* Y0.25Sb1.75S3 (space group Pnma, no. 62), chemically disordered alloy: HSE06 hybrid DFT calculated band gap 2.12 eV